Calculations on ScPt₂Zn [I4/mmm] (-2.25% strain along the [100] axis, no transverse cell relaxation) with HSE06 (remark: without LO-TO splitting) yield a highest optical phonon frequency at Γ of 284 cm⁻¹.

Calculations on 3R-TaSe₂ [R3m] (under 2 GPa) with rVV10 (remark: without LO-TO splitting) yield a highest optical phonon frequency at Γ of 241 cm⁻¹.

Calculations on CuInGe [F-43m] with PBEsol (remark: without LO-TO splitting) yield a highest optical phonon frequency at Γ of 172 cm⁻¹.

Calculations on Y2CuAgSn [Amm2] (at 2 GPa) with r2SCAN (remark: without LO-TO splitting) yield a highest optical phonon frequency at Γ of 195 cm⁻¹.